Crystal  Space group  Case  Functional  Remark  Result
(11-20) Y4C2Te surface  R-3m, rhombohedral  film 7.4 angstroms in thickness  r2SCAN meta-GGA  -  work function 2.85 eV
Ti3Co4Al  P4/mmm, tetragonal  -  r2SCAN meta-GGA  -  elastic constant (C11) 309 GPa; elastic constant (C12) 92.5 GPa; elastic constant (C13) 108 GPa; elastic constant (C33) 284 GPa; elastic constant (C44) 111 GPa; elastic constant (C66) 90.5 GPa
Ba2Au3GaSb4  P-4m2  -  r²SCAN+rVV10  -  quadrupole coupling size (Ga) 21.4 MHz; highest NQR line (Ga) 10.7 MHz
MgHgSeS  R3m, rhombohedral  bromine at an interstitial site (Br_{i})  r²SCAN+rVV10, against HSE06's band edges  -  defect's donor level, below the conduction-band bottom 0.26 eV; defect's acceptor level, above the valence-band top 0.98 eV; defect's deepest level, from the nearer band edge 0.26 eV
NbPt4  I4/m, tetragonal  -  HSE06 hybrid DFT  -  lowest optical phonon at the zone centre (negative if imaginary) 95.42 cm⁻¹
Tl5AgS8  P-4, tetragonal  -  r²SCAN+rVV10  -  net magnetic moment 0.00 μB per atom
TiO2 (100) (P42/mnm) on top of rhombohedral Al2O3 (01-12)  -  -  r²SCAN+rVV10  -  work of separation 1.47 J/m²; shortest distance across 1.78 Å; interface dipole 0.439 eV
V4Co2Si5  Ibam  -  r2SCAN meta-GGA  -  nearest neighbours (Co–Si) 2.31 Å; nearest neighbours (V–Si) 2.36 Å; nearest neighbours (Si–Si) 2.37 Å
TcAs4  Cc, monoclinic  -  r2SCAN meta-GGA  -  shear modulus 80 GPa; Young's modulus 195 GPa
(110) Pd3In7 surface  Im-3m, cubic  terminated by a half layer of In, with Pd beneath  r2SCAN meta-GGA  -  outer atoms move out from slab middle (In) -0.35 Å
(010) Ba6IrO2 surface  C2/m, monoclinic  film 4.4 angstroms in thickness  DFT (PBEsol)  -  work function 2.21 eV
manganese(IV) sulfate  P-3, trigonal  -  r²SCAN+U+rVV10  -  volume 11.6 Å³ per atom
Zr4CN3  R-3m, rhombohedral  -  r2SCAN meta-GGA  -  phonon-limited resistivity at 300 K along the best direction in r2SCAN 15.68 μΩ cm
Ba5Sn2As  I4/mcm, tetragonal  -  r2SCAN meta-GGA  -  electrons outside the atoms per formula unit 0.17
KNaSO4  P3m1, trigonal  holes  HSE06 + SOC  The holes are so heavy that they may hop rather than move in bands, which the calculation assumes  Seebeck coefficient at 600 K (doping 1e+18 per cm³) 860 μV/K; Seebeck coefficient at 600 K (doping 1e+19 per cm³) 662 μV/K; Seebeck coefficient at 600 K (doping 1e+20 per cm³) 463 μV/K; Seebeck coefficient at 600 K (doping 1e+21 per cm³) 264 μV/K
Ti3NbN4  Pm-3m, cubic  -  r2SCAN meta-GGA  -  bulk modulus 305 GPa
Y2SiMoO8  I-4  -  MGGAC  -  theoretical band gap 2.88 eV
hexagonal MnBi (10-10) on top of γ-Mg2GeO4 (110)  -  -  r²SCAN+rVV10  -  shortest distance across 1.94 Å; interface dipole 0.37 eV
Y2MgRh4Sn3  P-4m2  -  r2SCAN meta-GGA  -  states at the Fermi level per eV per atom of its element (Y 4d) 0.79; states at the Fermi level per eV per atom of its element (Rh 4d) 0.45; states at the Fermi level per eV per atom of its element (Sn 5s) 0.056; states at the Fermi level per eV per atom of its element (Sn 5p) 0.42
AgYF4  P4/mmm, tetragonal  in the unit cell of AgSbF4  DFT-LDA  -  mean electron effective mass 0.53 electron masses
WRhPt  Imm2, orthorhombic  -  HSE12s  -  theoretical band gap 0.00 eV
CuFe4AlTe8  P-42m  -  DFT (PBEsol)  not the ground state  net magnetic moment 0.77 μB per atom
ZnGaPS  R3m, rhombohedral  -  r2SCAN meta-GGA  -  electron density of states mass 0.77 m_e; effective density of conduction states at 300 K 1.7e+19 per cm³; distance to the next conduction band 0.29 eV; hole mass 0.45 m_e; hole density of states mass 1.1 m_e; effective density of valence states at 300 K 2.9e+19 per cm³
Sc2RhPtIn4  Amm2, orthorhombic  -  r2SCAN meta-GGA  -  formation energy -0.69 eV per atom
As2Te2Se  R-3m, rhombohedral  holes  HSE06 + SOC  -  highest power factor over relaxation time (300 K) 22 ×10¹⁰ W/(m K² s); highest power factor over relaxation time (600 K) 60 ×10¹⁰ W/(m K² s)
Sn2PtS3Se3  P3m1  -1.2% uniaxial strain along [0001]  rVV10  -  energy relative to the unstrained cell 0.262 meV/atom; uniaxial stress, positive in tension -0.297 GPa
ScPdPt2  P4/mmm, tetragonal  -  r2SCAN meta-GGA  -  field gradient Vzz (Sc) -0.78 ×10²¹ V/m²; field gradient's asymmetry (Sc) 0.00; quadrupole coupling size (Sc) 4.17 MHz; highest NQR line (Sc) 0.894 MHz; field gradient Vzz (Pd) -5.21 ×10²¹ V/m²; field gradient's asymmetry (Pd) 0.00
Li3NpS3  R-3, rhombohedral  -  r2SCAN meta-GGA  -  net magnetic moment 0.00 μB per atom
rhombohedral Bi2Se3  R-3m  holes  HSE06 + SOC  -  Seebeck coefficient at 900 K (doping 1e+20 per cm³) 260 μV/K; Seebeck coefficient at 900 K (doping 1e+21 per cm³) 133 μV/K
Co4PtPd2Ni3  P4mm, tetragonal  P = 10 GPa  HSE06 hybrid DFT  -  theoretical band gap 0.00 eV
In3Te2Se2  C2/m, monoclinic  -  r²SCAN+rVV10  -  mean Bader charge (In) 0.96 e; mean Bader charge (Te) -0.57 e; mean Bader charge (Se) -0.87 e
monolayer WS2 on As(01-12)  -  -  r²SCAN+rVV10 with HSE06 band edges  this method failed a lab check: a barrier's change between two contacts, against spectra  electron barrier 0.633 eV; hole barrier 1.43 eV